First-principles data

formula	space group	case	theory	result
NiCu3	Cmmm	-	r²SCAN	wavenumber shift per unit pressure of the highest-lying mode 3.6 cm-1/GPa; −∂ln ν/∂ln V for the topmost phonon mode 2.34; lowest mode Grüneisen parameter γi, excluding modes below 50 cm-1 1.5; bulk modulus (K) 180 GPa
Cd4TeSe3	P-43m	electrons	HSE06 + spin-orbit coupling	S at carrier concentration 1e+18 cm⁻³ and T = 600 K -302 μV K⁻¹; S at carrier concentration 1e+19 cm⁻³ and T = 600 K -131 μV K⁻¹